BaLaNO in R3m, +0.5% biaxial strain in the (10-10) plane | PBEsol (remark: without LO-TO splitting) | highest optical phonon frequency at Γ: 445 cm⁻¹
SnB2Se4 in I422 | r2SCAN (remark: without LO-TO splitting) | highest optical phonon frequency at Γ: 704 cm⁻¹
lanthanum bismuth copper sulfide (La2BiCuS5) in Pnma | r2SCAN (remark: without LO-TO splitting) | highest optical phonon frequency at Γ: 323 cm⁻¹
ScPbIO6 in P312 | PBEsol (remark: without LO-TO splitting) | highest optical phonon frequency at Γ: 658 cm⁻¹